CdI2-type ZrSe₂ / DFT (r2SCAN) / Frohlich binding (hole): 43 meV / Frohlich binding (electron): 31 meV
high-pressure clinoenstatite (MgSiO₃) / DFT (r2SCAN) / Frohlich binding (hole): 466 meV / Frohlich binding (electron): 159 meV